Computed values

GaSnNO4 (Pc) was studied in r2SCAN+rVV10, where its ΔH_f equals -1.58 eV per atom. Within r2SCAN meta-GGA, Cu2 O2 S1 Te1 Y2 (P4mm, no. 99) is found to have a ΔH_f of -2.13 eV per atom. KNaNbOF5 (P4/nmm) was studied in r2SCAN meta-GGA, where its ΔH_f equals -3.24 eV per atom. Within r2SCAN meta-GGA, F12 K2 Pb3 Th1 (P-6, no. 174) is found to have a ΔH_f of -3.23 eV per atom. Within SevenNet-0 (machine-learned potential), Ir1 Ru1 (C2/m, no. 12) is found to have a ΔH_f of -0.04 eV per atom. Within r2SCAN+rVV10, Cl1 Cu1 H3 N1 (I213, no. 199) is found to have a ΔH_f of -0.54 eV per atom. Within HSE06+D3, PbS2 (P-3m1) is found to have a ΔH_f of -0.01 eV per atom. Within DFT (PBEsol), W2Fe3Sb (P63/mmc) is found to have a ΔH_f of 0.14 eV per atom. Within r2SCAN meta-GGA, Ag7 Ga2 Mg1 Sn2 (Cmmm, no. 65) is found to have a ΔH_f of 0.03 eV per atom. Ni5 Pt7 (Pmm2, no. 25) was studied in r2SCAN meta-GGA, where its ΔH_f equals -0.10 eV per atom. Within r2SCAN meta-GGA, a statistically disordered mixed crystal of Zr0.875Mn0.125O2 (P21/c, no. 14) is found to have a ΔH_f of -3.48 eV per atom. Ca1 F8 Y2 (Cm, no. 8) was studied in r2SCAN meta-GGA, where its ΔH_f equals -4.37 eV per atom. Within r2SCAN meta-GGA, Fe4 Hf2 Sc1 Si4 (C2/m, no. 12) is found to have a ΔH_f of -0.60 eV per atom. Within SevenNet-0 (machine-learned potential), Cd2 N1 (Pbcn, no. 60) is found to have a ΔH_f of 0.51 eV per atom. As1 C1 Hf1 Ti1 (P-6m2, no. 187) was studied in r2SCAN meta-GGA, where its ΔH_f equals -1.03 eV per atom. Within r2SCAN meta-GGA, C3 N2 Nb1 Ti4 (I4/mmm, no. 139) is found to have a ΔH_f of -1.31 eV per atom. Within r2SCAN meta-GGA, Hf6 N1 O1 (R-3, no. 148) is found to have a ΔH_f of -1.25 eV per atom. Within SevenNet-l3i5+D3(BJ) (machine-learned potential), C24H15F6O8BiS8 (P-1, no. 2) is found to have a ΔH_f of -0.48 eV per atom. Within vdW-DF3-opt2, Sc2Zr3C4 (C2/m) (remark: doubtful: it includes the strain energy of another functional's geometry) is found to have a ΔH_f of -0.82 eV per atom. Within DFT (PBEsol), H1 Lu1 O1 Se1 (P21/m, no. 11) is found to have a ΔH_f of -1.96 eV per atom. Ag1 Au4 Ge3 La2 (P-4m2, no. 115) was studied in r2SCAN meta-GGA, where its ΔH_f equals -0.60 eV per atom. Within r2SCAN meta-GGA, N1 Pt1 Ti1 V2 (P4/mmm, no. 123) is found to have a ΔH_f of -1.11 eV per atom. Within r2SCAN meta-GGA, Ca1 F1 Se2 Y1 (P4/nmm, no. 129) is found to have a ΔH_f of -2.75 eV per atom. 16H polytype of CdI2 (P63mc, no. 186) was studied in r2SCAN+rVV10, where its ΔH_f equals -0.71 eV per atom. In experiments on CdI2 (phase not stated), the formation enthalpy is -48 kcal/mol (298 K).